According to PET-MAD-S 1.6 (machine-learned potential), Au3In [Pmmn] has a unit-cell volume of 149.3 Å³ and a number of atoms in the cell of 8.
According to rVV10, TiHf₂TaSe₈ [P2/m, #10] has a cell volume V of 291.0 Å³ and a number of formula units Z of 1.
According to DFT (LDA), hafnium(IV) sulfide [P6₃/mmc, #194] has a unit cell volume of 122.2 Å³ and a number of atoms in the cell of 6.
According to PET-OMAD-S (machine-learned potential), SrCaAg₂ [P4/mmm, #123] has a volume of the unit cell (4 atoms) of 104.8 Å³ and a volume per atom of 26.21 Å³.
At the DFT-PBEsol level, Sn₂ZnO₃ [P2₁/m, #11] shows a conventional cell volume (12 atoms) of 203.3 Å³ and a volume per atom of 16.94 Å³.
At the r2SCAN+rVV10 level, Na₃Dy₂SbTe₆ [C2/m, #12] shows a volume of the unit cell (Z = 2) of 745.2 Å³.
According to MACE-MPA-0 (machine-learned potential), SrPd₂Ga [Pmmn, #59] has a cell volume V of 180.6 Å³ and a number of formula units Z of 2.
According to DFT-r2SCAN, Hf2VN3 [C2/m] has a volume of the unit cell of 264.2 Å³ and a number of formula units Z of 4.
At the BLYP level, Pt₇In [Fm3̄m, #225] shows a unit cell volume (32 atoms) of 548.6 Å³ and a volume per atom of 17.15 Å³.
According to DFT-PBEsol, Rh3Te2 [R32] has a cell volume V (hexagonal axes) of 292.4 Å³ and a number of formula units Z of 3.
According to r2SCAN+rVV10, LuMg₂N₂ [P3̄m1, #164] has a unit-cell volume of 73.70 Å³, a number of atoms in the cell of 5 and a volume per atom of 14.74 Å³.
According to DFT-PBEsol, MgZn₄Se₄Te [Cm, #8] has a cell volume of 483.2 Å³ and a number of formula units Z of 2.
At the MACE-MPA-0 (machine-learned potential) level, Pt3Ni4 [Immm] shows a cell volume V of 183.4 Å³ and a number of atoms in the cell of 14.
At the rev-vdW-DF2 level, 9R Li [R-3m] shows a cell volume V (hexagonal axes) of 181.4 Å³ and a number of atoms in the cell of 9.
According to HSE06+D3, thallium indium selenide [I4/mcm, #140] has a volume of the conventional unit cell (16 atoms) of 425.0 Å³.
According to DFT-PBEsol, AuTlI₄ [C2/m, #12] has a cell volume (Z = 2) of 460.7 Å³.